DFT results

formula, space group, system, functional, binding energy E_b of one inserted C atom [eV], ΔV on adding one C atom [Å^3], change in total cell magnetisation on addition of one carbon atom [Bohr magnetons]
Zr6Pd16Al7, Fm-3m, interstitial C, DFT (LDA), 1.54, -0.6, 0.00